PBEsol predicts that Sc₄Te₅Se [#5] has a heat of formation of -1.26 eV per atom.

r2SCAN predicts that the Ni host with Pb solute at T = 900 K has an intergranular segregation free energy of -1.082 eV, a minimum segregation energy of -1.437 eV and a ΔV per solute atom of 11.766 Å³.

r2SCAN predicts that Ti₂NiB₂ [#65] has a mean atomic volume of 10.5 Å³/atom.

r2SCAN+SOC predicts that Ge2OF5 [C2/m] has a valence-band spin-splitting energy of 0.00 meV, a valence-band linear Rashba/Dresselhaus spin-splitting coefficient of 0.00 eV Å, a spin-orbit-induced spin splitting in the conduction band of 0.00 meV and a k-linear conduction-band spin-splitting coefficient of 0.00 eV Å.

HSE06 gives a complex of a Si vacancy and a F-for-O substitution in sinoite (Si₂N₂O) (remark: F_O–v_Si(-3) may not be converged; v_Si(-4) may not be converged; v_Si can rearrange into a lower defect) an association energy (positive means attraction) for Fermi energy at the conduction band edge of 0.12 eV.

r2SCAN+U predicts that NaAlVF6 [P-31c] has a V quadrupolar asymmetry parameter η_Q of 0.00, a V quadrupolar coupling magnitude of 1.83 MHz, a highest V NQR frequency of 0.392 MHz, an electric field gradient V_zz at F of -6.07 ×10²¹ V/m² and a F quadrupolar asymmetry parameter η_Q of 0.82.

r2SCAN+SOC predicts that CsNaThCl₆ [#163] has a valence-band spin-splitting energy of 0.00 meV, a valence-band linear Rashba/Dresselhaus spin-splitting coefficient of 0.00 eV Å, a spin-orbit-induced spin splitting in the conduction band of 0.00 meV and a k-linear conduction-band spin-splitting coefficient of 0.00 eV Å.

r2SCAN predicts that Ca₂AuZn₅ [#63] has an ε″ (interband, 0.5 eV) of 99, an ε″ (interband, 0.75 eV) of 72, an ε″ (interband, 1 eV) of 56, an ε″ (interband, 1.25 eV) of 35, an ε″ (interband, 1.5 eV) of 25 and an ε″ (interband, 2 eV) of 15.

HSE06+SOC predicts that electron transport in Ca₃Ge₂P₄ [#14] has a 600 K Seebeck coefficient when doped to 1e+18 carriers per cubic centimeter of -614 μV/K, a 600 K Seebeck coefficient when doped to 1e+19 carriers per cubic centimeter of -416 μV/K, a 600 K Seebeck coefficient when doped to 1e+20 carriers per cubic centimeter of -226 μV/K and a 600 K Seebeck coefficient when doped to 1e+21 carriers per cubic centimeter of -67 μV/K.

MS-PBEl predicts that Ru₃ZnSi₂ [#123] has an average DOS within approximately ±0.2 eV of the Fermi level of 0.610 states/eV per atom.

r2SCAN predicts that TiAuZnAl [#47] has a lowest optical phonon frequency at Γ (imaginary shown as negative) of 98.05 cm⁻¹.

HSE06 gives C₁₄H₁₇N₅ [#2] a computed E_g^dir of 3.65 eV and a computed band gap with SOC of 3.65 eV.

r2SCAN predicts that Cu₃AsSe₂S₂ [#5] has an ε″ (interband, 3 eV) of 9.6 and an ε″ (interband, 5 eV) of 5.4.

r2SCAN gives Sr₂Ag₄In₃Al [#115] (remark: metallic, and in good metals electrons carry most of the heat) a lower limit of lattice thermal conductivity of 0.39 W/(m K).

PBE0 predicts that AlIn₃NP₃ [#8] (+1.2% shear deformation between [100] and [010]) has a computed bandgap energy of 1.10 eV.

r2SCAN predicts that La₅Ru₂Sb [#140] has a mean atomic volume of 28.6 Å³/atom.

r2SCAN shifted to the HSE06 gap+SOC predicts that LiBi₃O₄At₂ [#38] has a long-wavelength index of refraction of 2.84, a high-frequency relative permittivity of 8.07, a n(589 nm) of 3.05, an optical birefringence (λ → ∞) of 0.303, a refractive-index anisotropy at 589 nm of 0.158 and a photon energy hν at the 1 per micron onset of direct absorption of 1.07 eV.

r2SCAN+rVV10 gives CrMoSe₂S₂ [#187] (for T = 600 K) a median MFP of heat-carrying phonons of 57 nm, a thermal-conductivity-weighted median phonon group velocity of 3.2 km/s and a κ-weighted median phonon relaxation time of 15 ps.

r2SCAN predicts that perovskite SrSnO₃ [#62] has an electron DOS mass of 0.36 m0, a m*_DOS,h of 3.74 m0, a minimum interband spacing to the next-higher band over near-edge electron states of 2.88 eV, a lightest principal electron mass of 0.33 m0, an electron effective mass in the heaviest direction of 0.40 m0 and a magnitude of the exchange splitting of the conduction band edge of 0.00 eV.

r2SCAN+rVV10 predicts that 87SiO₂·8.5Al₂O₃·4.5Na₂O glass (remark: a learned potential made the glass; the cells have voids; this method failed its lab check; its conductivities tend to be low) has a thermal conductivity (Allen-Feldman, 100 K) of 0.430 W/(m K), a thermal conductivity (Allen-Feldman, 150 K) of 0.599 W/(m K), a thermal conductivity (Allen-Feldman, 200 K) of 0.718 W/(m K), a thermal conductivity (Allen-Feldman, 250 K) of 0.805 W/(m K), a thermal conductivity (Allen-Feldman, 400 K) of 0.963 W/(m K) and a thermal conductivity (Allen-Feldman, 500 K) of 1.02 W/(m K).

r2SCAN+rVV10 predicts that Cd₄Al₆O₁₃ [#217] has a shear modulus μ of 35 GPa and an E-modulus of 95 GPa.

r2SCAN predicts that ErCuP2 [Pnma] (remark: metallic, and in good metals electrons carry most of the heat) has a B/G of 1.57, a longitudinal sound velocity of 5.24 km/s, a S-wave velocity V_S of 3.08 km/s, an average sound velocity of 3.41 km/s, a Θ_D of 399 K and a lower limit of lattice thermal conductivity of 0.98 W/(m K).

Measurements on Ba2TiSi2O8 (P4bm) find a refractive index of 1.775 (fresnoite, single crystal, at 589 nm, in the basal plane) and a refractive index of 1.765 (fresnoite, single crystal, at 589 nm, along c). r2SCAN predicts that Ba2TiSi2O8 [P4bm] has a refractive index for light polarized perpendicular to the c axis of 1.788 and a refractive index n_c (E ∥ c) of 1.758.

r2SCAN predicts that K₂GeH₂ [#2] has a width of the transparency window above the lowest plasmon of 1.84 eV, a width of the hyperbolic energy window of 0.25 eV, a chroma √(a*² + b*²) of 15, a L* colour parameter of 34, a redness (a*) of 14 and a CIE 1976 colour parameter b* of -4.